First-principles data

Calculations on AlWOF5 (I4/m) (temperature: 300) with r2SCAN+U (remark: without scattering by spins) yield a lattice thermal conductivity along the most conductive direction at room temperature (BTE, r2SCAN+U) of 9.59 W/(m·K), a directionally averaged isotopically pure lattice thermal conductivity κ_lat at room temperature from the Boltzmann transport equation with r²SCAN+U of 8.37 W/(m·K), a κ_ph,a (300 K, r2SCAN+U BTE) of 7.72 W/(m·K), a r2SCAN+U phonon thermal conductivity in the b direction at room temperature from the Boltzmann transport equation of 7.72 W/(m·K) and a κ_ph ∥ c (300 K, BTE, r2SCAN with Hubbard U) of 9.59 W/(m·K).
With r2SCAN+U, we obtain for NiW2O6 (P42/mnm) (temperature: 300) (remark: without scattering by spins) a lattice thermal conductivity along the most conductive direction at room temperature (BTE, r2SCAN+U) of 11.70 W/(m·K), a directionally averaged isotopically pure lattice thermal conductivity κ_lat at room temperature from the Boltzmann transport equation with r²SCAN+U of 10.77 W/(m·K), a κ_ph,a (300 K, r2SCAN+U BTE) of 11.70 W/(m·K), a r2SCAN+U phonon thermal conductivity in the b direction at room temperature from the Boltzmann transport equation of 11.70 W/(m·K) and a κ_ph ∥ c (300 K, BTE, r2SCAN with Hubbard U) of 8.65 W/(m·K).